Simulation summary

Calculations on cubic NiBe2 [Fd-3m, #227] with DFT (r2SCAN) yield a heat of formation of -0.30 eV/atom.
With DFT (r2SCAN), we obtain for tetragonal Ca2NiIr3Ga4 [P-4m2, #115] an unscreened Drude plasma frequency ħω_p of 4.04 eV, a lowest principal unscreened plasma frequency of 3.36 eV, a ħω of the lowest plasmon of 14.14 eV, a −ε′/ε″ (633 nm) of 0.38, a solar absorptance α_s (opaque) of 36 % and a light transmittance τ_v of a 10 nm layer of 24 %.
Calculations on a film of NaCl-type TbAs(100) on cubic GaP(110) with r2SCAN+rVV10 with HSE06 band edges (remark: this method failed a lab check: a barrier's change between two metals on one substrate; 4f levels left out) yield a barrier height Φ_Bn of 1.18 eV and a barrier height Φ_Bp of 1.03 eV.
Calculations on orthorhombic Ca4NiZn3 [Pmm2, #25] with DFT (r2SCAN) yield a C44 of 19.1 GPa, a C55 of 22.1 GPa and a C66 of 25.1 GPa.
With DFT (r2SCAN), we obtain for monoclinic Y3Pt2Si4 [C2/m, #12] an unscreened Drude plasma frequency ħω_p of 3.26 eV, a lowest principal unscreened plasma frequency of 2.51 eV, a ħω of the lowest plasmon of 16.08 eV, a −ε′/ε″ (633 nm) of 0.18, a solar absorptance α_s (opaque) of 48 % and a light transmittance τ_v of a 10 nm layer of 39 %.
With hybrid DFT (HSE06), we obtain for Sb replacing Sn (Sb_{Sn}) in monoclinic Sn(SeO3)2 (tin(IV) selenite) [P21/c, #14] a transition level (+/-) above E_v of 3.29 eV and a transition level (+/-) below E_c of 1.66 eV.
Calculations on the neutral vacancy (V_{Fe}) in bcc iron (Fe-rich) with DFT (r2SCAN) yield an E_f (unrelaxed) of 2.66 eV and a change in total magnetic moment of -1.5 μ_B.
With DFT (r2SCAN), we obtain for trigonal MgBAsO5 [P3121, #152] (remark: doubtful) a hole effective mass (harmonic mean over directions) of 1.822 m_e.